Within HSE06+SOC, Al0.25Ga0.75As0.3125Sb0.6875/GaSb on GaSb(001) is found to have a conduction-band offset (GaSb minus Al0.25Ga0.75As0.3125Sb0.6875) of 0.100 eV, a valence-band offset (Al0.25Ga0.75As0.3125Sb0.6875 minus GaSb) of -0.160 eV, a calculated Eg(Al0.25Ga0.75As0.3125Sb0.6875) of 0.649 eV and a calculated Eg(GaSb) of 0.589 eV.
InP/Hg0.25Cd0.75S0.4375Se0.5625 on InP(110) was studied in HSE06+SOC (remark: this method failed a lab check: barrier for electrons), where its conduction-band offset (Hg0.25Cd0.75S0.4375Se0.5625 minus InP) equals -0.533 eV.